SCAN+rVV10 run on CdCuSi [F-43m] finished: conventional cell volume (12 atoms) = 206.6 Å³, volume per atom = 17.21 Å³